## monoclinic TiNaO₂ [C2/m, monoclinic]
HSE06 results
calculated band gap Eg: 2.26 eV

## MgMnV4O12 [C2]
HSE06 results
calculated band gap Eg: 2.83 eV

## tetragonal VSbO₅ [P4/nmm, tetragonal]
HSE06+D3 results
remark: doubtful: two programs disagree under rVV10
calculated band gap Eg: 3.32 eV

## Rh4Cu6NiRu [P-1]
HSE12s results
calculated band gap Eg: 0.00 eV

## orthorhombic NaP₃O₄Br₂ [Amm2, orthorhombic]
DD-RSH-CAM+SOC results
calculated band gap Eg: 1.75 eV

## cubic CoAsTe (001) [P2₁3, cubic], 14.8-Å-thick slab
PBEsol results
remark: doubtful: the gap is so narrow that the bands may be crossed or inverted
calculated band gap Eg: 0.13 eV

## monoclinic V₄Al₂O₁₃ [C2/m, monoclinic]
HSE06 results
calculated band gap Eg: 2.42 eV

## tetragonal TiZrSi [P4/nmm, tetragonal], (1,1) superlattice
rSCAN results
calculated band gap Eg: 0.00 eV

## monoclinic W₇Sc₁₆O₄₆ [C2/m, monoclinic]
r2SCAN+U results
calculated band gap Eg: 0.27 eV

## trigonal Mn₃Br₇Cl [P3m1, trigonal]
HSE06 results
calculated band gap Eg: 0.00 eV

## layered hexagonal MoMgN₂, -0.5% strain applied along the [112̄0] axis
PBEsol0 results
calculated band gap Eg: 2.13 eV

## rhombohedral BaHfB₂O₆ [R3̄, rhombohedral]
r2SCAN0 results
calculated band gap Eg: 7.85 eV

## tetragonal GaAu₂Y₃ [P4/mmm, tetragonal], +0.75% strain applied along the [100] axis
r2SCAN+SOC results
calculated band gap Eg: 0.00 eV

## rock-salt NaBr [Fm3̄m, cubic], +1% strain applied along the [110] axis
GW (G₀W₀@PBE) results
calculated band gap Eg: 6.71 eV
observed: unstrained NaBr (Fm-3m): band gap = 7.7 eV (single crystal)

## cubic SnCuPdLu [F4̄3m, cubic], in the ScPdCuSn lattice
HSE06 results
calculated band gap Eg: 0.00 eV

## tetragonal Mn₄Y₈Ba₅O₂₁ [I4/m, tetragonal]
r2SCAN results
calculated band gap Eg: 1.72 eV